Computed values

ScGaAl2N4 (Cmmm), +2.4% uniaxial strain along [100]
functional: TM
ΔE vs. the undeformed cell: 6.158 meV atom⁻¹
tension-positive uniaxial stress: 8.733 GPa

silver copper manganese oxide (Ag2CuMnO4) (P2/m)
functional: r²SCAN+U shifted to the HSE06 gap
refractive index at 589 nm nearly normal to the ab plane: 2.81
principal refractive index at 589 nm (7° from a): 3.12
RI at 589 nm (along b): 3.13

intermetallic ScCoSn (Pnma)
functional: r2SCAN meta-GGA
average C_abs/V of a small sphere in water (λ = 400–700 nm): 14.6 μm² per μm³

PtPdGeSi (Pm), -1% uniaxial strain along [001]
functional: r2SCAN meta-GGA
lattice constant a: 5.738 Å
lattice parameter b: 3.590 Å
c-axis length: 6.053 Å
crystal density: 10.71 g cm⁻³
mean distance to the closest neighbouring atom: 2.460 Å
d_min(Pt–first shell): 2.399 Å